r²SCAN+U run on VY3Na4O8 in C2/m, #12 finished: total spin moment = 0.00 μB/formula unit
r2SCAN meta-GGA run on Co4WAl in F-43m, #216 (remark: another spin order may be lower) finished: total spin moment = 5.02 μB/formula unit
DFT (PBEsol) run on CoLaSb2 in P4/nmm, #129 (remark: other calculations of this phase find no net moment) finished: total spin moment = 0.82 μB/formula unit
r2SCAN meta-GGA run on MnIr in P63/mmc finished: total spin moment = 0.00 μB/formula unit
LAK run on spinel Cr2CuSe4 finished: total spin moment = 5.26 μB/formula unit
r2SCAN meta-GGA run on CdAgBa2 in Amm2, #38 finished: total spin moment = 0.00 μB/formula unit
r2SCAN meta-GGA run on MgRh2Se4 in Fd-3m finished: total spin moment = 0.00 μB/formula unit
HSE06 hybrid DFT run on Co2Fe4SiGe in P-4m2, #115 finished: total spin moment = 13.32 μB/formula unit
r2SCAN meta-GGA run on Al8Ni8Mg17SiO17 in P4/mmm, #123 finished: total spin moment = 0.00 μB/formula unit
HSE06 hybrid DFT run on Li4MgCdCo2N4 in Pm (remark: not the ground state) finished: total spin moment = 6.0 μB/formula unit
r²SCAN+rVV10 run on BiPbTlBa in Pmmm, #47 finished: total spin moment = 0.00 μB/formula unit
DFT-LDA run on KBOS in P-6, #174 finished: total spin moment = 0.00 μB/formula unit
r2SCAN meta-GGA run on Y2Ni4AlSi3 in P-4m2 finished: total spin moment = 0.00 μB/formula unit
r2SCAN meta-GGA run on Na4Mn2Sc3RhO10 in Cm finished: total spin moment = 0.00 μB/formula unit
r2SCAN meta-GGA run on YBa2PoO6 in R-3, #148 finished: total spin moment = 0.75 μB/formula unit
r²SCAN+D4 run on SiH2Se in I-4, #82 finished: total spin moment = 0.00 μB/formula unit
r²SCAN+U run on Ni17O32As6 in P2/m, #10 finished: total spin moment = 0.00 μB/formula unit
HSE06 hybrid DFT run on Mn2CoFe3 in P4/mmm, #123 (remark: doubtful: the cell isn't fully relaxed; another spin order may be lower) finished: total spin moment = 19.05 μB/formula unit
r2SCAN meta-GGA run on YZrFe4 in F-43m finished: total spin moment = 6.99 μB/formula unit
r2SCAN meta-GGA run on Ca26HgO54 in I4/mmm, #139 finished: total spin moment = 0.00 μB/formula unit
DFT (PBEsol) run on SrCaFe2O6 in P4/mmm (remark: another spin order may be lower) finished: total spin moment = 7.03 μB/formula unit
r²SCAN+U run on Np3HgK4O12 in Im-3m, #229 finished: total spin moment = 0.00 μB/formula unit
r2SCAN meta-GGA run on TiWN3 in Cmcm finished: total spin moment = 0.00 μB/formula unit
HSE06 hybrid DFT run on NdBa2SbO6 in R-3, #148 (remark: 4f moments left out) finished: total spin moment = 0.00 μB/formula unit